CrCoH in Pmma was studied in DFT-r2SCAN, where its E_hull equals 79 meV atom⁻¹, its cohesive energy (E_coh) equals 3.44 eV/atom, its DOS at E_F equals 0.30 per eV per atom, its unenhanced Sommerfeld coefficient γ equals 2.16 mJ/(mol K²) and its ρ_calc equals 7.47 g/cm³.

Hf2Co3Ga4 in Fmmm, no. 69 was studied in DFT-r2SCAN, where its E_hull equals 113 meV atom⁻¹, its cohesive energy (E_coh) equals 4.58 eV/atom, its DOS at E_F equals 0.53 per eV per atom, its unenhanced Sommerfeld coefficient γ equals 11.34 mJ/(mol K²), its ρ_calc equals 10.34 g/cm³ and its ΔE_f with SOC equals -0.329 eV/atom.

EuPtGe3 in I4mm, no. 107 was studied in DFT-r2SCAN, where its E_hull equals 0.0 meV atom⁻¹, its cohesive energy (E_coh) equals 4.59 eV/atom, its DOS at E_F equals 0.38 per eV per atom, its unenhanced Sommerfeld coefficient γ equals 4.55 mJ/(mol K²), its ρ_calc equals 9.33 g/cm³ and its ΔE_f with SOC equals -0.688 eV/atom.

V7Al in Cmmm was studied in DFT-r2SCAN, where its E_hull equals 43 meV atom⁻¹, its cohesive energy (E_coh) equals 4.63 eV/atom, its DOS at E_F equals 1.16 per eV per atom, its unenhanced Sommerfeld coefficient γ equals 21.84 mJ/(mol K²) and its ρ_calc equals 5.89 g/cm³.